Within r²SCAN+rVV10, Cs5BaTaP4 (Cc) is found to have an E_above_hull of 0.0 meV per atom, a cohesive energy of 3.36 eV/atom, a crystallographic density Dx of 4.44 g/cm³ and a SOC-corrected formation energy of -0.761 eV/atom. CsCrSn₂Br₈ (P1̄) was studied in DFT-HSE06, where its theoretical energy band gap equals 2.31 eV. Mn₃FeNb₈O₂₄ (P2) was studied in r²SCAN+U, where its electron band mass equals 8.80 m0. Within r²SCAN+rVV10, monolayer PbI2 on NbSe2 is found to have an ideal work of separation (unrelaxed) of 0.205 J m-2, a vertical separation dz at the interface of 3.536 Å, a WF of the contact of 5.799 eV and a change in E_vac after adding the 2D layer of -0.163 eV. P42/mnm FeF2(101) on P-31m BaSb2O6(11-20) was studied in r²SCAN+rVV10, where its work per unit area to separate the interface into two free surfaces equals 1.05 J m-2, its d_min (film–substrate) equals 1.95 Å and its interface dipole Δ equals 0.625 eV. Sc2MnSn2 (C2/m) was studied in DFT-r2SCAN, where its Mn–Sn nearest-neighbor distance equals 2.60 Å and its Sc–Sn nearest-neighbor distance equals 2.97 Å. Within r²SCAN+U, Sr₃CrTi₂O₉ (C2/m) is found to have an E_above_hull of 10 meV per atom and a crystallographic density Dx of 5.25 g/cm³. tantalum diselenide (TaSe₂) (C2/m) was studied in r²SCAN+rVV10, where its absorption cross section per unit volume of a small sphere in water from 400 to 700 nm equals 21 μm²/μm³ and its absorption cross section per unit volume of a small sphere in water from 700 to 1350 nm equals 5.6 μm²/μm³. Within DFT-r2SCAN, Cu₄TiS₄ (I4̄2m) (calculated at 600 K) is found to have a third-order force as a percentage of the second-order force for classical thermal displacements of 29, a Γ_4ph as a percentage of Γ_total for heat-carrying phonons of 22 and a tunnelling contribution as a percentage of thermal conductivity of 11. B₃P₂Sb (P3m1) (+1% (0001) biaxial strain, out-of-plane dimension fixed) was studied in SCAN, where its theoretical energy band gap equals 0.54 eV. NaHf₂VF₁₁ (C2/m) was studied in DFT-HSE06, where its high-frequency relative permittivity equals 2.13, its n equals 1.46, its Δn equals 0.002, its normal-incidence reflectivity from ε∞ equals 0.035 and its electronic polarizability αe equals 14.1 Å³ per formula unit. BaHf(BO₃)₂ (R3̄c) was studied in DFT-r2SCAN, where its mn* parallel to the (001) plane equals 0.92 m0 and its me* along c equals 2.9 m0.